With r²SCAN, we obtain for dilute F replacing C in hexagonal tungsten carbide (remark: with a chemical potential of -0.35 eV for the replaced atom) a heat of solution from its element of 0.17 eV.

With r²SCAN, we obtain for magnesium dissolved at low concentration in Ti₈AlC₄ (I4/m) (remark: it replaces Al; with a chemical potential of -0.95 eV for the replaced atom) a heat of solution from its element of 0.03 eV.

With r²SCAN, we obtain for arsenic dissolved at low concentration in ErCd₃ (Cmcm) (remark: it replaces Cd; with a chemical potential of -0.17 eV for the replaced atom) a heat of solution from its element of -0.91 eV.

Calculations on cobalt dissolved at low concentration in ZrCu₂Zn (Fm3̄m) with r²SCAN (remark: it replaces Cu; with a chemical potential of -0.11 eV for the replaced atom) yield a heat of solution from its element of 0.03 eV.

With r²SCAN, we obtain for antimony dissolved at low concentration in TiGeSi (C2/c) (remark: it replaces Si; with a chemical potential of -0.27 eV for the replaced atom) a heat of solution from its element of 0.46 eV.

With r²SCAN, we obtain for a dilute Mn solute in Zr2Cu (I4/mmm) (remark: it replaces Cu; with a chemical potential of -0.38 eV for the replaced atom) a heat of solution from its element of 0.42 eV.

Calculations on platinum dissolved at low concentration in Heusler Co₂MnSi with r²SCAN (remark: it replaces Co; with a chemical potential of -0.57 eV for the replaced atom) yield a heat of solution from its element of -0.71 eV.

Calculations on gallium dissolved at low concentration in TaW (Pm3̄m) with r²SCAN (remark: it replaces W; with a chemical potential of -0.18 eV for the replaced atom) yield a heat of solution from its element of -0.34 eV.

Calculations on copper dissolved at low concentration in platinum ditelluride (P3̄m1) with r2SCAN+rVV10 (remark: it replaces Pt; with a chemical potential of -1.28 eV for the replaced atom) yield a heat of solution from its element of -0.08 eV.

With r²SCAN, we obtain for copper dissolved at low concentration in Zr₃Se (Pnma) (remark: it replaces Se; with a chemical potential of -3.17 eV for the replaced atom) a heat of solution from its element of -0.21 eV.

With r²SCAN, we obtain for silicon dissolved at low concentration in NbVP (Pnma) (remark: it replaces P; with a chemical potential of -2.75 eV for the replaced atom) a heat of solution from its element of -1.98 eV.

With r²SCAN, we obtain for yttrium dissolved at low concentration in ThCr2Si2-type BaRu₂As₂ (remark: it replaces Ba; with a chemical potential of -2.71 eV for the replaced atom) a heat of solution from its element of -1.52 eV.